Simulation summary

Task: estimate the r2SCAN result for β-N2SZr2(10-10) (terminated by half a plane of S, with ZrN beneath, from the bulk band edges).
Answer: CBM depth below vacuum 4.41 eV

Q: What does r2SCAN give for monoclinic AcLi3S6Y2 [C2/m, monoclinic]?
A: The average Li Bader charge is 0.91 e, the average Y Bader charge is 2.03 e, the average Ac Bader charge is 2.05 e and the average S Bader charge is -1.47 e.